First-principles data

formula  space group  case  functional  remark  result
triclinic CdPb5Se3Te3  P1, No. 1  neutral Cd_Te defect (next to 6 Pb), 24-atom supercell, referenced to the pure elements  HSE06  doubtful: it includes the strain energy of another functional's geometry  defect formation energy 2.48 eV
CrH2F2  C2/m  -  r2SCAN+U+rVV10  -  electron effective mass 9.00 mₑ
cubic copper(II) selenide  F-43m, No. 216  -  r2SCAN  -  B_0 78 GPa
(110)-oriented triclinic CaLa2ThB4O12 surface  P-1, No. 2  -  r2SCAN  -  surface energy σ 0.86 J/m²
tetragonal CuSrSF  P4/nmm, No. 129  V_S defect  r2SCAN with HSE06 band edges  -  ε(0/-) − E_v 2.76 eV; E_c − ε(0/-) 0.11 eV; ε(-/2-) − E_v 2.80 eV; E_c − ε(-/2-) 0.07 eV
monoclinic Na2S4O6·2H2O  C2, No. 5  -  r2SCAN  -  Δa/a_0 in percent at a ΔV/V_0 of 1% 0.65; per cent change in b-axis length for a unit-cell volume change of 1 per cent 0.24; percentage change in lattice constant c for a volume change of 1% -0.01
tetragonal In2AuMg3  P4/mmm, No. 123  -  r2SCAN  -  electronic density of states near the Fermi level (within about 0.2 eV) 0.331 states/eV per atom
monoclinic Tc2RhO8  C2/m, No. 12  -  r2SCAN+rVV10 shifted to the HSE06 gap  -  calculated energy difference ΔE (absorption onset minus band gap) 0.00 eV; threshold energy for direct absorption of 10 per micrometer 0.35 eV; α at 589 nm (direct transitions only) 34 per μm; maximum theoretical PV efficiency for a 0.5-micrometer-thick absorber (direct absorption only) 5.8 %